We ran r2SCAN meta-GGA on Sc3Rh4In [R-3m] and found that its EPC constant λ is 0.07, its percentage of the electron-phonon coupling constant λ from the three lowest branches is 23 %, its T_c is 0.00 K, its superconducting critical temperature T_c (anisotropic calculation) is 0.00 K, its Sommerfeld constant γ including the electron-phonon factor (1 + λ) is 3.6 mJ/(K² mol of formula units) and its N(E_F) for both spins is 0.18 per eV per atom.
When tetragonal B2CHoRh2 [I4/mmm] is calculated with r2SCAN meta-GGA, the EPC constant λ is 0.41, the percentage of the electron-phonon coupling constant λ from the three lowest branches is 26 %, the superconducting critical temperature T_c in the absence of 4f moments is 0.44 K, the anisotropic superconducting T_c neglecting 4f magnetic moments is 0.73 K, the critical temperature T_c from McMillan's formula with 4f magnetism ignored is 0.54 K and the Allen-Dynes superconducting critical temperature in the absence of 4f moments is 0.55 K.
We ran r2SCAN meta-GGA on rhombohedral PdPt2Sc4Zn [R-3m] and found that its EPC constant λ is 0.55, its percentage of the electron-phonon coupling constant λ from the three lowest branches is 44 %, its T_c is 0.92 K, its superconducting critical temperature T_c (anisotropic calculation) is 1.1 K, its T_c^McMillan is 1.1 K and its T_c^AD is 1.1 K.
We ran r2SCAN meta-GGA on orthorhombic As4Sc5Se [Immm] and found that its EPC constant λ is 0.15, its percentage of the electron-phonon coupling constant λ from the three lowest branches is 6 %, its T_c is 0.00 K, its superconducting critical temperature T_c (anisotropic calculation) is 0.00 K, its Sommerfeld constant γ including the electron-phonon factor (1 + λ) is 5.6 mJ/(K² mol of formula units) and its N(E_F) for both spins is 0.21 per eV per atom.
We ran PBEsol + SOC on tetragonal Au4CaMg2 [I4/mmm] and found that its EPC constant λ is 0.24, its percentage of the electron-phonon coupling constant λ from the three lowest branches is 29 %, its T_c is 0.00 K, its superconducting critical temperature T_c (anisotropic calculation) is 0.00 K, its Sommerfeld constant γ including the electron-phonon factor (1 + λ) is 6.3 mJ/(K² mol of formula units) and its N(E_F) for both spins is 0.31 per eV per atom.
We ran PBEsol + SOC on cubic Bi3Sr [Pm-3m] and found that its EPC constant λ is 1.02, its percentage of the electron-phonon coupling constant λ from the three lowest branches is 44 %, its T_c is 3.9 K, its superconducting critical temperature T_c (anisotropic calculation) is 4.0 K, its T_c^McMillan is 3.9 K and its T_c^AD is 4.1 K. As measured, it has a superconducting temperature of 5.62 K (L1_2).
We ran GGA-PBEsol on tetragonal Fe8Ni [I4/mmm] and found that its minority-spin electron-phonon coupling constant λ is 0.56 and its spin-resolved λ_tr for the minority channel is 0.63.
When rhombohedral Ba2CuIr [R3m] is calculated with PBEsol + SOC, the EPC constant λ is 0.09, the percentage of the electron-phonon coupling constant λ from the three lowest branches is 40 %, the T_c is 0.00 K, the superconducting critical temperature T_c (anisotropic calculation) is 0.00 K, the Sommerfeld constant γ including the electron-phonon factor (1 + λ) is 3.5 mJ/(K² mol of formula units) and the N(E_F) for both spins is 0.34 per eV per atom.